crystal; symmetry; system; functional; result
TlZnGaO4; R3m; -; DFT-r2SCAN; calculated energy gap 0.9 eV
Nb2Cu; P4/nmm; on the lattice of Nb2Au; DFT-PBEsol; out-of-plane (c-axis) ρλ product 14.42 10⁻¹⁶ Ω m²
NaGeCl3; R3c; neutral Cl vacancy, 30-atom cell; r2SCAN50; "calculated gap between the highest occupied and lowest unoccupied levels 4.665 eV; total magnetic moment per cell 1 μB; largest local magnetic moment (spin contribution) 0.369 μB"
Zr4MnNi; I422; -; DFT-r2SCAN; "occupation n_4d per Zr atom 3.1; E_F-referenced center of mass of the occupied Zr 4d partial DOS -1.53 eV; occupation n_3d per Mn atom 5.7; E_F-referenced center of mass of the occupied Mn 3d partial DOS -2.60 eV; occupation n_3d per Ni atom 8.8; E_F-referenced center of mass of the occupied Ni 3d partial DOS -2.28 eV"
C16H17NO5S; P-1; -; r2SCAN+rVV10 shifted to the HSE06 gap; "index of refraction at 37° to the b-axis for a wavelength of 589 nm 1.66; n(589 nm) for E ⊥ bc 1.77; refractive index at 25° from [001] at a wavelength of 589 nm 1.91"
CsMgAuS2; Cmme; -; PET-OMat-S (machine-learned potential); V/N 28 Å3/atom
Ta4RuAu; P4/mmm; -; PBEsol+DMFT; "highest long-lived on-site d-electron moment in the paramagnetic (PM) phase 0.000 μB; maximum equal-time d-shell moment 1.495 μB; quasiparticle mass renormalization 1.017"
Na5Ti2Si2O9(PO4); P-1; -; DFT-r2SCAN; "V_zz at the P nucleus 2.22 ×10²¹ V/m²; P-site field-gradient asymmetry parameter 0.24"